Computed values

Formula  Symmetry  Functional  Remark  Magnetic moment per formula unit [μB]
CdCl6MnNa2  R3, No. 146  HSE06  other calculations of this phase find no net moment  5.0
MgO48Pb15Zr16  Imm2, No. 44  HSE06  -  0.00
AlW  P4/nmm, No. 129  r²SCAN  -  0.00
CaSn4Te5  R-3m, No. 166  r2SCAN+rVV10  -  0.00
Br5Fr4Tl  R-3m, No. 166  r2SCAN+rVV10  -  0.00
AuFeNiPt  Pmmm, No. 47  GGA-PBE  -  0.00
Cs2NaFeF6  Fm-3m  GGA-PBEsol  other calculations of this phase find no net moment  5.0
Re2SiW  Fm-3m, No. 225  HSE06  -  0.00